DFT results

Task: estimate the r2SCAN result for orthorhombic CaHfO<sub>3</sub> (calcium hafnate) (space group Cmcm, no. 63).
Answer: volume of the unit cell 248.6 Å³, number of formula units Z 4 and volume per atom 12.43 Å³

Task: estimate the PBE result for SiGe (space group Imm2).
Answer: volume of the unit cell (12 atoms) 265.5 Å³ and volume per atom 22.12 Å³

Task: estimate the HSE06+D3 result for orthorhombic NaCa<sub>2</sub>NTe (space group Imma, no. 74).
Answer: volume of the unit cell (Z = 4) 423.2 Å³

Q: What does PET-OMAD-S (machine-learned potential) give for orthorhombic Ba<sub>8</sub>Cu<sub>5</sub>AuZn<sub>2</sub> (space group Fmm2, no. 42) (remark: doubtful: it relaxed to a cell whose proportions differ from the given one's by over 8%)?
A: The volume of the unit cell is 1985 Å³ and the number of formula units Z is 4.

Task: estimate the PET-OMat-S+D3(BJ) (machine-learned potential) result for AlSc5GaN7 (space group Cm).
Answer: volume of the unit cell (Z = 2) 296.9 Å³

Q: What does r2SCAN give for bonattite (CuSO<sub>4</sub>·3H<sub>2</sub>O)?
A: The volume of the unit cell (Z = 4) is 528.0 Å³.

Task: estimate the r2SCAN result for 4H-silicon carbide.
Answer: volume of the unit cell 83.16 Å³ and number of atoms in the cell 8

Task: estimate the rVV10 result for monoclinic Te<sub>2</sub>P<sub>2</sub>Se (space group C2/m, no. 12).
Answer: volume of the unit cell 255.7 Å³ and number of atoms in the cell 10

Task: estimate the r2SCAN result for orthorhombic Sr<sub>2</sub>Bi<sub>2</sub>O<sub>7</sub> (space group Imma, no. 74).
Answer: volume of the unit cell 666.6 Å³, number of formula units Z 4 and volume per atom 15.15 Å³

Task: estimate the r2SCAN result for tetragonal Ta<sub>3</sub>Mo<sub>4</sub> (space group I4/mmm, no. 139).
Answer: volume of the unit cell (Z = 2) 231.6 Å³

Q: What does LDA give for orthorhombic SrSn<sub>2</sub>Te<sub>3</sub> (space group Immm, no. 71)?
A: The volume of the unit cell is 383.8 Å³ and the number of formula units Z is 2.

Q: What does EAM (force field) give for trigonal FeCo<sub>2</sub> (space group P-3m1, no. 164)?
A: The volume of the unit cell is 67.65 Å³ and the number of formula units Z is 2.

Task: estimate the r2SCAN result for cubic AgTe<sub>3</sub> (space group Im-3m, no. 229).
Answer: volume of the unit cell 228.5 Å³, number of formula units Z 2 and volume per atom 28.56 Å³

Task: estimate the r2SCAN+rVV10 result for monoclinic C<sub>5</sub>H<sub>4</sub>IN<sub>2</sub>O<sub>2</sub>Rh (space group P2<sub>1</sub>/c, no. 14).
Answer: volume of the unit cell 861.0 Å³, number of formula units Z 4 and volume per atom 14.35 Å³

Task: estimate the r2SCAN result for KFeTaS3 (space group P21/m).
Answer: volume of the unit cell (12 atoms) 246.8 Å³

Task: estimate the r2SCAN result for Au2In2C3 (space group R3m).
Answer: volume of the unit cell (hexagonal axes, Z = 3) 353.7 Å³ and volume per atom 16.84 Å³

Task: estimate the r2SCAN result for tetragonal Ta<sub>4</sub>ZnSi (space group I422, no. 97).
Answer: volume of the unit cell (12 atoms) 194.9 Å³

Q: What does r2SCAN give for monoclinic Hf<sub>3</sub>TiN (space group C2/m, no. 12)?
A: The volume of the unit cell (20 atoms) is 352.4 Å³ and the volume per atom is 17.62 Å³.

Task: estimate the PET-OMat-S (machine-learned potential) result for Na8SeS3 (space group Pm-3m).
Answer: volume of the unit cell (12 atoms) 292.7 Å³

Task: estimate the r2SCAN result for MnBe2As2 (space group P-3m1).
Answer: volume of the unit cell (5 atoms) 78.05 Å³

Task: estimate the r2SCAN result for tetragonal Ba<sub>4</sub>O<sub>3</sub>(O<sub>2</sub>) (space group I4mm, no. 107).
Answer: volume of the unit cell (18 atoms) 361.4 Å³

Q: What does r2SCAN give for rhombohedral In<sub>3</sub>GaAs<sub>4</sub> (space group R3m, no. 160)?
A: The volume of the unit cell (hexagonal axes) is 650.2 Å³ and the number of formula units Z is 3.

Task: estimate the r2SCAN result for tetragonal Na<sub>3</sub>V<sub>6</sub>N<sub>11</sub> (space group P4bm, no. 100).
Answer: volume of the unit cell 555.9 Å³ and number of atoms in the cell 40

Q: What does r2SCAN+rVV10 give for orthorhombic MgSb<sub>2</sub>Se<sub>4</sub> (space group Cmc2<sub>1</sub>, no. 36)?
A: The volume of the unit cell is 753.8 Å³ and the number of formula units Z is 4.